crystal & symmetry & functional & spectral width of the indefinite-permittivity range [eV] & average imaginary part of the interband relative permittivity (800–2500 nm) \\
\hline
Pd₆NiCo & P4/mmm & r2SCAN & 0.00 & 44 \\
ZnPtPdY & R3m & r2SCAN & 0.00 & 48 \\
V3C2 & R-3c & r2SCAN & 0.00 & 44 \\
Ga₄Sc₂Ca & Immm & r2SCAN & 0.00 & 25 \\